Calculated properties

According to hybrid DFT (HSE06), Ba2SbTe5Zn (Cmc2_1) has a calculated band gap including spin-orbit coupling of 0.00 eV. At the hybrid DFT (HSE06) level, O2STb2 (P-3m1) (remark: 4f levels left out) shows a calculated band gap of 4.06 eV. At the r2SCAN with HSE06 band edges level, the point defect Vac_As in As2O6Pb (P-31m) (optimal growth conditions for forming the defect) shows a defect formation energy ΔH_D,q (q = -5, E_F = E_V) of 14.83 eV. At the DFT (r2SCAN) level, CaGa4NiRh2 (R-3m) shows a magnitude of the Ni quadrupole coupling constant of 2.46 MHz, a max. NQR freq. (Ni) of 1.23 MHz, a principal component of the electric field gradient at the rhodium site of -0.82 ×10²¹ V/m² and a η of the EFG at Rh of 0.00. According to r2SCAN+rVV10, Fm-3m LiF(100) on P63/m Si3N4(10-10) has a work per unit area to separate the interface into two free surfaces of 1.43 J m-2, a shortest nearest-neighbor distance across the interface of 1.71 Å and an interface dipole Δ of -3.77 eV. According to DFT (r2SCAN), CrHf2Mo3 (R-3m) has a modulus of rigidity of 63.0 GPa, a Young's modulus E of 170 GPa, a Poisson coefficient of 0.35, a volumetric mass density of 11.2 g/cm³, a bulk modulus B of 178 GPa and a Ranganathan–Ostoja-Starzewski anisotropy index of 0.16. At the r2SCAN+rVV10 level, Br4PbYb (P2/m) shows an energy above hull (E_hull) of 41 meV atom⁻¹, an E_coh per atom of 3.48 eV/atom, a volumetric mass density of 5.82 g/cm³ and a spin-orbit-corrected formation energy per atom of -1.544 eV/atom. According to DFT (r2SCAN), Co3LaSn2 (P6_3/mmc) has a DOS(E_F) of 0.76 per eV per atom. According to r2SCAN+U, gadolinite-(Y) (Be2FeO10Si2Y2) has a r.m.s. amplitude of vibration of oxygen parallel to the a axis at 298 K of 0.069 Å, an rms vibrational amplitude of O in the b direction at 298 K of 0.077 Å and a root mean square atomic displacement (O, ∥ c, 298 K) of 0.070 Å. At the r2SCAN+rVV10 level, C10H6Cl4O2P2 (P2_1) shows a bulk modulus K of 11 GPa. At the DFT (r2SCAN) level, the (100) surface plane of IrMgPdSn (F-43m) (half a plane of MgSn termination above IrPd) shows a direction-averaged surface stress (tensile positive) of 2.4 N/m. At the r2SCAN+rVV10 level, Bi3InPd4Sr2 (P-4m2) shows a n(Pd 4d) per atom summed over filled states of 9.4, an occupied Pd 4d band centre relative to E_F of -3.07 eV, a n(In 5s) per atom summed over filled states of 1.3, an occupied In 5s band centre relative to E_F of -5.60 eV, a n(In 5p) per atom summed over filled states of 2.2 and an occupied In 5p band centre relative to E_F of -2.65 eV.